DFT results

Formula; Space group; Functional; Energy above hull [meV/atom]; Density [g/cm³]; Formation energy with spin-orbit coupling [eV/atom]
CoMg2Tl3F9; #164; r2SCAN+U; 1; 7.17; -2.751